| Formula | Space group | System | Method | Result | expt. |
|---|---|---|---|---|---|
| tetragonal CoTe | P4/nmm | - | r2SCAN+rVV10 | E_hull 149 meV per atom; cohesive energy 3.74 eV atom⁻¹; N(E_F) 0.68 per eV per atom; band-structure Sommerfeld coefficient γ_band 3.22 mJ/(mol K²); mass density 7.04 g/cm^3; formation energy with SOC 0.012 eV atom⁻¹ | CoTe (B8, P63/mmc): density 8.77 g/cm³; CoTe (NiAs type, P63/mmc): formation enthalpy -37.6 kJ/mol (298 K) |
| monoclinic Ni5As | C2/m | - | PBEsol+DMFT | Sommerfeld parameter γ 23.976 mJ/(mol K²) | - |
| CaAuGaAl | Cmc21 | - | r2SCAN meta-GGA | E_hull 52 meV per atom; cohesive energy 3.61 eV atom⁻¹; N(E_F) 0.26 per eV per atom; band-structure Sommerfeld coefficient γ_band 2.48 mJ/(mol K²); mass density 7.04 g/cm^3; formation energy with SOC -0.646 eV atom⁻¹ | - |
| orthorhombic Ag2RhAu | Cmmm | - | PBEsol+DMFT | Sommerfeld parameter γ 15.408 mJ/(mol K²) | - |
| Ag2ZnSiSe4 | I-4 | - | r2SCAN+rVV10, harmonic, at constant volume | harmonic phonon specific heat C_ph at 298 K using the r2SCAN functional 186.4 J/(mol K) | - |
| HfMoGe | Pnma | (001) surface, 4.1 Å film | PBEsol+DMFT | Sommerfeld parameter γ 7.875 mJ/(mol K²) | - |
| trigonal Y2P | P-3m1 | - | r2SCAN+rVV10 | E_hull 66 meV per atom; cohesive energy 5.27 eV atom⁻¹; N(E_F) 0.63 per eV per atom; band-structure Sommerfeld coefficient γ_band 4.41 mJ/(mol K²); mass density 4.15 g/cm^3 | - |
| tetragonal TaCo3 | I4/mmm | - | PBEsol+DMFT | Sommerfeld parameter γ 30.960 mJ/(mol K²) | - |
| monoclinic SmZrF7 | P2_1/c | - | r2SCAN meta-GGA | C_v(50 K) 45.9 J/(mol K); C_v(100 K) 106.2 J/(mol K); C_v(200 K) 166.5 J/(mol K); C_v(298 K) 191.7 J/(mol K); C_v(600 K) 215.1 J/(mol K); C_v(1000 K) 220.5 J/(mol K) | - |
| V2In | I4/mmm | - | PBEsol+DMFT | Sommerfeld parameter γ 6.792 mJ/(mol K²) | - |
| tetragonal Ta3Mn | P4/mmm | - | DFT (PBEsol) | lowest ω_opt(Γ) (< 0 if imaginary) 126.7 cm⁻¹; α_V/3 (300 K) 6.892 10⁻⁶/K; Grüneisen parameter at 300 K 1.803; constant-pressure heat capacity (Cp) at 300 K 98.60 J/(mol K); entropy (298.15 K) 140.68 J/(mol K) | - |
| Heusler MgNi2In | Fm-3m | (110) surface, 4.3 Å film | PBEsol+DMFT | Sommerfeld parameter γ 7.680 mJ/(mol K²) | - |
| tetragonal Ca3MgTe4 | P4/mmm | - | r2SCAN+rVV10 | vibrational entropy S_vib at T = 50 K 51.2 J/(mol K); vibrational entropy S_vib at T = 100 K 136.0 J/(mol K); vibrational entropy S_vib at T = 200 K 254.4 J/(mol K); vibrational entropy S_vib at T = 298 K 329.6 J/(mol K); vibrational entropy S_vib at T = 600 K 466.4 J/(mol K); vibrational entropy S_vib at T = 1000 K 568.0 J/(mol K) | - |
| monoclinic CuGa | C2/m | - | r2SCAN meta-GGA | E_hull 54 meV per atom; cohesive energy 3.43 eV atom⁻¹; N(E_F) 0.20 per eV per atom; band-structure Sommerfeld coefficient γ_band 0.96 mJ/(mol K²); mass density 7.90 g/cm^3 | - |
| orthorhombic Mg6Pd5Bi | Immm | - | r2SCAN meta-GGA | E_hull 65 meV per atom; cohesive energy 3.33 eV atom⁻¹; N(E_F) 0.29 per eV per atom; band-structure Sommerfeld coefficient γ_band 8.3 mJ/(mol K²); mass density 7.14 g/cm^3; formation energy with SOC -0.568 eV atom⁻¹ | - |
| tetragonal MgNiRh2C | P4/mmm | - | r2SCAN meta-GGA | E_hull 0.0 meV per atom; cohesive energy 5.23 eV atom⁻¹; N(E_F) 0.13 per eV per atom; band-structure Sommerfeld coefficient γ_band 1.50 mJ/(mol K²); mass density 8.11 g/cm^3 | - |